According to r2SCAN shifted to the HSE06 gap, NaO2 [Pbca] has a refractive index at long wavelengths of 1.93, an electronic permittivity of 3.73, a refractive index at 589 nm of 2.54, a birefringence at long wavelengths of 0.179, a birefringence at 589 nm of 0.362 and an onset of direct absorption at 1 per μm of 2.39 eV. At the r2SCAN+U shifted to the HSE06 gap level, YNi2PaO6 [P21/c] shows a refractive index at long wavelengths of 2.08, an electronic permittivity of 4.32, a refractive index at 589 nm of 2.13, a birefringence at long wavelengths of 0.073, a birefringence at 589 nm of 0.076 and a Abbe number of 28. According to r2SCAN+rVV10 shifted to the HSE06 gap, ULa₂Tl₃Se₆ [C2/m, No. 12] has a refractive index at long wavelengths of 2.73, an electronic permittivity of 7.43, a refractive index at 589 nm of 2.68, a birefringence at long wavelengths of 0.121, a birefringence at 589 nm of 0.408 and an onset of direct absorption at 1 per μm of 1.61 eV. At the r2SCAN+rVV10 shifted to the HSE06 gap level, YAt₂Br [C2/m, No. 12] shows a refractive index at long wavelengths of 2.11, an electronic permittivity of 4.44, a refractive index at 589 nm of 2.21, a birefringence at long wavelengths of 0.098, a birefringence at 589 nm of 0.127 and a Abbe number of 14. At the r2SCAN+rVV10 shifted to the HSE06 gap level, KNF₅ [C2/m, No. 12] shows a refractive index at long wavelengths of 1.44, an electronic permittivity of 2.07, a refractive index at 589 nm of 1.46, a birefringence at long wavelengths of 0.268, a birefringence at 589 nm of 0.304 and a Abbe number of 32. At the r2SCAN shifted to the HSE06 gap level, GaHgRbF₆ [P312, No. 149] shows a refractive index at long wavelengths of 1.45, an electronic permittivity of 2.11, a refractive index at 589 nm of 1.46, a birefringence at long wavelengths of 0.032, a birefringence at 589 nm of 0.034 and a Abbe number of 60. At the r2SCAN+rVV10 shifted to the HSE06 gap level, C₁₂H₁₆N₄Na [C2/c, No. 15] shows a refractive index at long wavelengths of 1.87, an electronic permittivity of 3.49 and a refractive index at 589 nm of 2.11. According to r2SCAN shifted to the HSE06 gap, Cs6U5O12(AsO4)4 [P-1] has a refractive index at long wavelengths of 1.76, an electronic permittivity of 3.10, a refractive index at 589 nm of 1.79, a birefringence at long wavelengths of 0.081, a birefringence at 589 nm of 0.069 and a Abbe number of 33. At the r2SCAN+rVV10 shifted to the HSE06 gap level, NaCsPo [P4/nmm, No. 129] shows a refractive index at long wavelengths of 2.18, an electronic permittivity of 4.75, a refractive index at 589 nm of 2.43, a birefringence at long wavelengths of 0.010, a birefringence at 589 nm of 0.016 and an onset of direct absorption at 1 per μm of 2.24 eV. At the r2SCAN+U shifted to the HSE06 gap level, CrFeSr₂O₆ [P1, No. 1] shows a refractive index at long wavelengths of 2.62, an electronic permittivity of 6.89, a refractive index at 589 nm of 3.27, a birefringence at long wavelengths of 0.347, a birefringence at 589 nm of 1.101 and an onset of direct absorption at 1 per μm of 1.75 eV. According to r2SCAN shifted to the HSE06 gap, Cr2VS4 [C2/m] has a refractive index at long wavelengths of 3.15, an electronic permittivity of 9.95, a refractive index at 589 nm of 4.17, a birefringence at long wavelengths of 0.149, a birefringence at 589 nm of 0.689 and an onset of direct absorption at 1 per μm of 1.80 eV. At the r2SCAN+rVV10 shifted to the HSE06 gap level, ThHSI [R3m, No. 160] shows a refractive index at long wavelengths of 2.39, an electronic permittivity of 5.72, a refractive index at 589 nm of 2.50, a birefringence at long wavelengths of 0.104, a birefringence at 589 nm of 0.121 and a Abbe number of 17. At the r2SCAN+U shifted to the HSE06 gap level, CrGaO₃ [C2/c, No. 15] shows a refractive index at long wavelengths of 1.97, an electronic permittivity of 3.90, a refractive index at 589 nm of 2.01, a birefringence at long wavelengths of 0.074, a birefringence at 589 nm of 0.079 and a Abbe number of 37. At the r2SCAN shifted to the HSE06 gap level, Sb3O4F [P2/c] shows a refractive index at long wavelengths of 2.10, an electronic permittivity of 4.39, a refractive index at 589 nm of 2.17, a birefringence at long wavelengths of 0.150, a birefringence at 589 nm of 0.177 and a Abbe number of 20. According to r2SCAN shifted to the HSE06 gap, α-Bi₂B₈O₁₅ has a refractive index at long wavelengths of 1.71, an electronic permittivity of 2.94, a refractive index at 589 nm of 1.74, a birefringence at long wavelengths of 0.076, a birefringence at 589 nm of 0.080 and a Abbe number of 44. According to r2SCAN+rVV10 shifted to the HSE06 gap, C₅H₅BrN₂ [P2₁/c, No. 14] has a refractive index at long wavelengths of 1.84, an electronic permittivity of 3.40, a refractive index at 589 nm of 1.90, a birefringence at long wavelengths of 0.313, a birefringence at 589 nm of 0.357 and a Abbe number of 20. According to r2SCAN shifted to the HSE06 gap, Ho₄Na₅Si₄O₁₆F [I-4, No. 82] has a refractive index at long wavelengths of 1.69, an electronic permittivity of 2.87, a refractive index at 589 nm of 1.71, a birefringence at long wavelengths of 0.006, a birefringence at 589 nm of 0.006 and a Abbe number of 64. At the r2SCAN+rVV10 shifted to the HSE06 gap level, GaBiSrS₄ [P2₁/m, No. 11] shows a refractive index at long wavelengths of 2.66, an electronic permittivity of 7.06, a refractive index at 589 nm of 2.91, a birefringence at long wavelengths of 0.144, a birefringence at 589 nm of 0.107 and an onset of direct absorption at 1 per μm of 2.62 eV. According to r2SCAN shifted to the HSE06 gap, Ra₂PuO₁₀P₂ [C2/m, No. 12] has a refractive index at long wavelengths of 1.77, an electronic permittivity of 3.12, a refractive index at 589 nm of 1.81, a birefringence at long wavelengths of 0.085, a birefringence at 589 nm of 0.078 and a Abbe number of 21. According to r2SCAN+rVV10 shifted to the HSE06 gap, BaZnCl4 [Pnna] has a refractive index at long wavelengths of 1.73, an electronic permittivity of 2.98, a refractive index at 589 nm of 1.75, a birefringence at long wavelengths of 0.022, a birefringence at 589 nm of 0.023 and a Abbe number of 46. At the r2SCAN+U shifted to the HSE06 gap level, U₄K₃O₁₂ [R-3m, No. 166] shows a refractive index at long wavelengths of 2.02, an electronic permittivity of 4.09, a refractive index at 589 nm of 2.08, a birefringence at long wavelengths of 0.003, a birefringence at 589 nm of 0.004 and a Abbe number of 24. According to r2SCAN+rVV10 shifted to the HSE06 gap, Pu₃PaNa₃Se₈ [R-3m, No. 166] has a refractive index at long wavelengths of 2.44, an electronic permittivity of 5.97, a refractive index at 589 nm of 2.16, a birefringence at long wavelengths of 0.382, a birefringence at 589 nm of 0.220 and an onset of direct absorption at 1 per μm of 1.73 eV. At the r2SCAN+rVV10 shifted to the HSE06 gap level, RbSb [P2₁/c, No. 14] shows a refractive index at long wavelengths of 2.74, an electronic permittivity of 7.52, a refractive index at 589 nm of 3.31, a birefringence at long wavelengths of 0.532, a birefringence at 589 nm of 0.790 and an onset of direct absorption at 1 per μm of 1.28 eV. According to r2SCAN+rVV10 shifted to the HSE06 gap, C₁₉H₁₄O₂S₃ [P-1, No. 2] has a refractive index at long wavelengths of 2.01, an electronic permittivity of 4.05, a refractive index at 589 nm of 2.21, a birefringence at long wavelengths of 0.526, a birefringence at 589 nm of 0.845 and an onset of direct absorption at 1 per μm of 2.70 eV. According to r2SCAN+rVV10 shifted to the HSE06 gap, TlK₂RbCl₄ [P2/m, No. 10] has a refractive index at long wavelengths of 1.68, an electronic permittivity of 2.83, a refractive index at 589 nm of 1.71, a birefringence at long wavelengths of 0.007, a birefringence at 589 nm of 0.008 and a Abbe number of 31. At the r2SCAN shifted to the HSE06 gap + spin-orbit coupling level, BiSbTeO6 [P-31c] shows a refractive index at long wavelengths of 2.47, an electronic permittivity of 6.09, a refractive index at 589 nm of 2.80, a birefringence at long wavelengths of 0.076, a birefringence at 589 nm of 0.110 and an onset of direct absorption at 1 per μm of 2.17 eV. At the r2SCAN shifted to the HSE06 gap level, UCa₃P₄ [P2/c, No. 13] shows a refractive index at long wavelengths of 3.26, an electronic permittivity of 10.6, a refractive index at 589 nm of 4.02, a birefringence at long wavelengths of 0.258, a birefringence at 589 nm of 1.283 and an onset of direct absorption at 1 per μm of 1.70 eV. According to r2SCAN shifted to the HSE06 gap, YLiP₄O₁₂ [C2/c, No. 15] has a refractive index at long wavelengths of 1.60, an electronic permittivity of 2.57, a refractive index at 589 nm of 1.62, a birefringence at long wavelengths of 0.028, a birefringence at 589 nm of 0.029 and a Abbe number of 80. At the r2SCAN+rVV10 shifted to the HSE06 gap level, C₁₀H₂₀CuN₂O₄ [P1, No. 1] shows a refractive index at long wavelengths of 1.61, an electronic permittivity of 2.58, a refractive index at 589 nm of 1.62, a birefringence at long wavelengths of 0.140, a birefringence at 589 nm of 0.151 and a Abbe number of 61. In the lab, ZnS (phase not stated) shows an electronic permittivity of 5.07 (300 K). In the lab, ZnS (wurtzite, P63mc) shows a size of the birefringence of 0.02. In the lab, ZnS (zincblende, F-43m) shows a refractive index of 2.25 (at 10600 nm). According to r2SCAN shifted to the HSE06 gap, ZnS [P3m1, No. 156] has a refractive index at long wavelengths of 2.28, an electronic permittivity of 5.21, a refractive index at 589 nm of 2.37, a birefringence at long wavelengths of 0.002, a birefringence at 589 nm of 0.002 and a Abbe number of 20. At the r2SCAN+rVV10 shifted to the HSE06 gap level, HfMnBa₂Te₅ [Cmc2₁, No. 36] shows a refractive index at long wavelengths of 2.93, an electronic permittivity of 8.57, a refractive index at 589 nm of 3.51, a birefringence at long wavelengths of 0.252, a birefringence at 589 nm of 0.399 and an onset of direct absorption at 1 per μm of 1.17 eV. At the r2SCAN+rVV10 shifted to the HSE06 gap level, PbHfBr6 [C2/m] shows a refractive index at long wavelengths of 2.13, an electronic permittivity of 4.52, a refractive index at 589 nm of 2.23, a birefringence at long wavelengths of 0.153, a birefringence at 589 nm of 0.201 and a Abbe number of 14.